LiBe3AlO5 (P3m1)
functional: r2SCAN
theoretical band gap E_g: 8.13 eV